Formula	Symmetry	Method	Remark	Result
AuMnS2	P2/c, monoclinic	LDA	-	near-Fermi-level density of states (DOS, window half-width ≈ 0.4 eV) 0.466 states/eV per atom; spin polarization P close to the Fermi level -54.63 %; maximum local spin moment 1.927 Bohr magnetons
TiMoSi4	C2/m	rev-vdW-DF2	-	near-Fermi-level density of states (DOS, window half-width ≈ 0.4 eV) 0.464 states/eV per atom
Sr2YNbO6	Fm-3m, cubic	r2SCAN	-	formation enthalpy -3.32 eV atom⁻¹
Rh3Co5	Pmm2, orthorhombic	PBEsol	-	net spin moment 1.19 Bohr magnetons per atom
Ge3Se2S	C2/m	r2SCAN	-	real permittivity ε′ at 633 nm 21; ε2 at 633 nm 53
Ta2Ru2PtCo3	C2/m, monoclinic	HSE06	-	near-Fermi-level density of states (DOS, window half-width ≈ 0.2 eV) 0.297 states/eV per atom; GH 167.2 GPa; Young's modulus (Voigt–Reuss–Hill average) 420.1 GPa; Poisson's ratio νH in the Hill approximation 0.256; longitudinal sound speed in the polycrystalline material 5.908 km s⁻¹; speed of sound (shear waves, polycrystal) 3.381 km s⁻¹
Hf2Pd4ZnAl	P-3m1, trigonal	r2SCAN	-	DOS at the Fermi level 0.58 per eV per atom
V10Si6P	P-31m	r2SCAN	-	DOS at the Fermi level 0.63 per eV per atom
V7Sb3O24	P1, triclinic	HSE06	-	magnitude of the largest V magnetic moment within atomic spheres 1.43 Bohr magnetons
V3W3RhGa	R3	PBEsol	-	formation enthalpy -0.12 eV atom⁻¹
Zr2V3Si4	P21/c, monoclinic	r2SCAN	metallic, and in good metals electrons carry most of the heat	bulk-to-shear modulus ratio 1.44; longitudinal acoustic velocity 7.82 km s⁻¹; vt 4.70 km s⁻¹; Debye velocity 5.20 km s⁻¹; Debye temp. 629 K; minimum phonon thermal conductivity 1.6 W/(m·K)
CrBi4Te7	C2/m, monoclinic	CHGNet 0.3.0 (machine-learned potential)	-	volume 32.9 Å³/atom
Mg2PdAu2	C2/m, monoclinic	r2SCAN	-	4d-projected local density of states at the Fermi level per eV per palladium atom 0.14; 5d-projected local density of states at the Fermi level per eV per gold atom 0.046
La3AlSe6	Cmc21, orthorhombic	r2SCAN+rVV10	-	elastic stiffness constant C44 18.2 GPa; elastic stiffness constant C55 17.6 GPa; elastic stiffness constant C66 19.6 GPa
Ba2ZnHfSe5	Cmc21, orthorhombic	r2SCAN+rVV10	-	calculated lowest direct energy gap with spin–orbit effects 0.97 eV
Mg2CuAuBi2	Pm, monoclinic	r2SCAN	-	resistivity–mean free path product along the worst axis 48.9 ×10⁻¹⁶ Ω m²